1. NbVB₈ (space group C2/m): HSE conventional cell volume (Z = 2) 167.6 Å³
2. NaTaO3 (space group R3c): MACE-MPA-0 (machine-learned potential) conventional cell volume (hexagonal axes, Z = 6) 367.6 Å³
3. cerium oxyselenide (space group P3̄m1): MACE-MPA-0 (machine-learned potential) conventional cell volume 96.56 Å³, number of formula units Z 1
4. CdGeAs4O2 (space group P-6m2): GGA-PBEsol conventional cell volume (Z = 1) 137.4 Å³, volume per atom 17.17 Å³